First-principles data

According to r2SCAN, V$_{2}$CoNi in P4/mmm, no. 123 has a ΔE$_{hull}$ of 63 meV/atom, a crystal binding energy relative to isolated atoms of 4.80 eV/atom, an electronic density of states at the Fermi level N(E$_{F}$) of 0.86 per eV per atom, a band value of the electronic specific heat coefficient of 8.12 mJ/(mol K²) and a density ρ of 7.86 g/cm3.
According to r2SCAN, Nb2CSb MAX phase in P63/mmc has a ΔE$_{hull}$ of 65 meV/atom, a crystal binding energy relative to isolated atoms of 6.23 eV/atom, an electronic density of states at the Fermi level N(E$_{F}$) of 0.52 per eV per atom, a band value of the electronic specific heat coefficient of 4.92 mJ/(mol K²), a density ρ of 8.31 g/cm3 and a formation energy with SOC of -0.477 eV/atom.
According to r²SCAN+U, TiNbO4 in C2/m has an isochoric molar heat capacity at 50 K of 12.0 J/(mol K), an isochoric molar heat capacity at 100 K of 42.0 J/(mol K), an isochoric molar heat capacity at 200 K of 88.8 J/(mol K), an isochoric molar heat capacity at 298 K of 112.8 J/(mol K), an isochoric molar heat capacity at 600 K of 138.0 J/(mol K) and an isochoric molar heat capacity at 1000 K of 145.2 J/(mol K).
At the PBEsol+DMFT level, HfScNbB6 in P-6m2 shows a Sommerfeld coefficient γ of 2.232 mJ/(mol K²).
According to PBEsol+DMFT, VGeSb in I4mm, no. 107 has a Sommerfeld coefficient γ of 6.135 mJ/(mol K²).
At the r2SCAN level, La$_{5}$PdSn$_{2}$ in Pbam, no. 55 shows a ΔE$_{hull}$ of 0.0 meV/atom, a crystal binding energy relative to isolated atoms of 4.56 eV/atom, an electronic density of states at the Fermi level N(E$_{F}$) of 0.75 per eV per atom, a band value of the electronic specific heat coefficient of 14.24 mJ/(mol K²), a density ρ of 6.62 g/cm3 and a formation energy with SOC of -0.774 eV/atom.
At the PBEsol+DMFT level, WTiC in P-3m1 shows a Sommerfeld coefficient γ of 4.911 mJ/(mol K²).
According to r2SCAN, SrLa3 in P4/mmm has a ΔE$_{hull}$ of 71 meV/atom, a crystal binding energy relative to isolated atoms of 3.33 eV/atom, an electronic density of states at the Fermi level N(E$_{F}$) of 1.43 per eV per atom, a band value of the electronic specific heat coefficient of 13.48 mJ/(mol K²) and a density ρ of 5.10 g/cm3.
At the r2SCAN level, LaMgPd in P-62m shows a 50 K vibrational entropy of 21.6 J/(mol K), a 100 K vibrational entropy of 53.7 J/(mol K), a 200 K vibrational entropy of 98.1 J/(mol K), a 298 K vibrational entropy of 126.3 J/(mol K), a 600 K vibrational entropy of 177.6 J/(mol K) and a 1000 K vibrational entropy of 215.4 J/(mol K).
According to r2SCAN, Mg$_{5}$Pd$_{6}$Au in Immm, no. 71 has a ΔE$_{hull}$ of 0.0 meV/atom, a crystal binding energy relative to isolated atoms of 3.72 eV/atom, an electronic density of states at the Fermi level N(E$_{F}$) of 0.20 per eV per atom, a band value of the electronic specific heat coefficient of 5.6 mJ/(mol K²), a density ρ of 8.45 g/cm3 and a formation energy with SOC of -0.670 eV/atom.
According to r2SCAN, Fe$_{6}$NiGaN$_{2}$ in Fm$\bar{3}$m, no. 225 has a ΔE$_{hull}$ of 147 meV/atom, a crystal binding energy relative to isolated atoms of 4.55 eV/atom, an electronic density of states at the Fermi level N(E$_{F}$) of 0.92 per eV per atom, a band value of the electronic specific heat coefficient of 21.6 mJ/(mol K²) and a density ρ of 7.55 g/cm3.
According to r2SCAN, CaEuAuAs in F$\bar{4}$3m, no. 216 has a ΔE$_{hull}$ of 72 meV/atom, a crystal binding energy relative to isolated atoms of 3.75 eV/atom, an electronic density of states at the Fermi level N(E$_{F}$) of 0.06 per eV per atom, a band value of the electronic specific heat coefficient of 0.56 mJ/(mol K²), a density ρ of 7.82 g/cm3 and a formation energy with SOC of -1.106 eV/atom.
According to r2SCAN, Pd8Al2Sb in C2/m has a ΔE$_{hull}$ of 27 meV/atom, a crystal binding energy relative to isolated atoms of 4.46 eV/atom, an electronic density of states at the Fermi level N(E$_{F}$) of 0.37 per eV per atom, a band value of the electronic specific heat coefficient of 9.7 mJ/(mol K²), a density ρ of 10.11 g/cm3 and a formation energy with SOC of -0.588 eV/atom.
At the PBEsol+DMFT level, Hf2VS2Se4 in P-3m1 (+1.6% uniaxial strain along [0001], other dimensions held) shows a Sommerfeld coefficient γ of 28.809 mJ/(mol K²).
At the r2SCAN level, Sc$_{2}$Zn$_{3}$Ga$_{3}$ in Pmmm, no. 47 shows a ΔE$_{hull}$ of 32 meV/atom, a crystal binding energy relative to isolated atoms of 3.08 eV/atom, an electronic density of states at the Fermi level N(E$_{F}$) of 0.38 per eV per atom, a band value of the electronic specific heat coefficient of 7.12 mJ/(mol K²) and a density ρ of 6.25 g/cm3.
At the r2SCAN level, Ti5VPd4 in P4/mmm shows a ΔE$_{hull}$ of 39 meV/atom, a crystal binding energy relative to isolated atoms of 4.88 eV/atom, an electronic density of states at the Fermi level N(E$_{F}$) of 0.87 per eV per atom, a band value of the electronic specific heat coefficient of 20.4 mJ/(mol K²) and a density ρ of 7.71 g/cm3.
According to r²SCAN+U+rVV10, MoSeCl$_{3}$ in C2/c, no. 15 has a 50 K vibrational entropy of 21.5 J/(mol K), a 100 K vibrational entropy of 58.0 J/(mol K), a 200 K vibrational entropy of 120.5 J/(mol K), a 298 K vibrational entropy of 164.5 J/(mol K), a 600 K vibrational entropy of 248.0 J/(mol K) and a 1000 K vibrational entropy of 311.0 J/(mol K).
According to r²SCAN+rVV10, Ca$_{6}$S$_{5}$ in C2/m, no. 12 has a 50 K vibrational entropy of 16 J/(mol K), a 100 K vibrational entropy of 82 J/(mol K), a 200 K vibrational entropy of 218 J/(mol K), a 298 K vibrational entropy of 315 J/(mol K), a 600 K vibrational entropy of 498 J/(mol K) and a 1000 K vibrational entropy of 637 J/(mol K).
At the r2SCAN level, Bi$_{10}$Mo$_{3}$O$_{24}$ in C2, no. 5 shows a 50 K vibrational entropy of 148 J/(mol K), a 100 K vibrational entropy of 370 J/(mol K), a 200 K vibrational entropy of 736 J/(mol K), a 298 K vibrational entropy of 1014 J/(mol K), a 600 K vibrational entropy of 1587 J/(mol K) and a 1000 K vibrational entropy of 2039 J/(mol K).
According to PBEsol+DMFT, Ir5Fe in Pm (at 4 GPa) has a Sommerfeld coefficient γ of 31.140 mJ/(mol K²).
At the r2SCAN level, ThOsSi$_{3}$ in I4mm, no. 107 shows a ΔE$_{hull}$ of 0.0 meV/atom, a crystal binding energy relative to isolated atoms of 6.30 eV/atom, an electronic density of states at the Fermi level N(E$_{F}$) of 0.29 per eV per atom, a band value of the electronic specific heat coefficient of 3.45 mJ/(mol K²), a density ρ of 9.39 g/cm3 and a formation energy with SOC of -0.687 eV/atom.
According to r2SCAN, Ti3SiC2 in P63/mmc has a 50 K vibrational entropy of 2.4 J/(mol K), a 100 K vibrational entropy of 16.2 J/(mol K), a 200 K vibrational entropy of 57.6 J/(mol K), a 298 K vibrational entropy of 96.6 J/(mol K), a 600 K vibrational entropy of 184.2 J/(mol K) and a 1000 K vibrational entropy of 256.8 J/(mol K).
According to r2SCAN, ordered Ga$_{0.5}$Al$_{1.5}$O$_{3}$ in R$\bar{3}$, no. 148 has a mean atomic volume V$_{at}$ (T = 300 K) of 8.88 Å³/atom, a theoretical density at a temperature of 300 K of 4.61 g/cm3, a static bulk modulus of 251 GPa, a bulk modulus at 0 K of 243 GPa, a bulk modulus at 300 K of 241 GPa and a heat capacity C$_{p}$ at 300 K of 84.0 J/(mol K).
At the r2SCAN level, Sr$_{12}$Au$_{5}$In in Immm, no. 71 shows a ΔE$_{hull}$ of 45 meV/atom, a crystal binding energy relative to isolated atoms of 2.81 eV/atom, an electronic density of states at the Fermi level N(E$_{F}$) of 0.75 per eV per atom, a band value of the electronic specific heat coefficient of 31.9 mJ/(mol K²), a density ρ of 5.44 g/cm3 and a formation energy with SOC of -0.530 eV/atom.
According to r2SCAN, AgZn3Al4 in C2/m has a ΔE$_{hull}$ of 56 meV/atom, a crystal binding energy relative to isolated atoms of 2.67 eV/atom, an electronic density of states at the Fermi level N(E$_{F}$) of 0.33 per eV per atom, a band value of the electronic specific heat coefficient of 6.24 mJ/(mol K²) and a density ρ of 5.50 g/cm3.
According to PBEsol+DMFT, VPt$_{2}$Se$_{4}$Te$_{2}$ in C2/m, no. 12 has a Sommerfeld coefficient γ of 66.276 mJ/(mol K²).
According to r2SCAN, Cu$_{14}$ZnAl in Amm2, no. 38 has a ΔE$_{hull}$ of 24 meV/atom, a crystal binding energy relative to isolated atoms of 3.77 eV/atom, an electronic density of states at the Fermi level N(E$_{F}$) of 0.31 per eV per atom, a band value of the electronic specific heat coefficient of 11.5 mJ/(mol K²) and a density ρ of 8.68 g/cm3.
At the r2SCAN level, LaMnRhSi2 in I-4m2 shows a ΔE$_{hull}$ of 0.0 meV/atom, a crystal binding energy relative to isolated atoms of 5.27 eV/atom, an electronic density of states at the Fermi level N(E$_{F}$) of 0.41 per eV per atom, a band value of the electronic specific heat coefficient of 4.85 mJ/(mol K²) and a density ρ of 6.59 g/cm3.
According to r2SCAN, Lu$_{3}$Co in Pnma, no. 62 has a ΔE$_{hull}$ of 9 meV/atom, a crystal binding energy relative to isolated atoms of 4.52 eV/atom, an electronic density of states at the Fermi level N(E$_{F}$) of 0.94 per eV per atom, a band value of the electronic specific heat coefficient of 8.84 mJ/(mol K²) and a density ρ of 10.47 g/cm3.
According to r2SCAN, Y$_{2}$CuGa$_{3}$ in Fmmm, no. 69 has a ΔE$_{hull}$ of 0.0 meV/atom, a crystal binding energy relative to isolated atoms of 4.12 eV/atom, an electronic density of states at the Fermi level N(E$_{F}$) of 0.47 per eV per atom, a band value of the electronic specific heat coefficient of 6.60 mJ/(mol K²) and a density ρ of 6.29 g/cm3.
At the PBEsol+DMFT level, CoNiRu in P3m1 shows a Sommerfeld coefficient γ of 23.151 mJ/(mol K²).
According to r2SCAN, Y$_{2}$MnSn$_{2}$ in C2/m, no. 12 has a ΔE$_{hull}$ of 0.0 meV/atom, a crystal binding energy relative to isolated atoms of 4.28 eV/atom, an electronic density of states at the Fermi level N(E$_{F}$) of 0.30 per eV per atom, a band value of the electronic specific heat coefficient of 3.55 mJ/(mol K²), a density ρ of 6.25 g/cm3 and a formation energy with SOC of -0.687 eV/atom.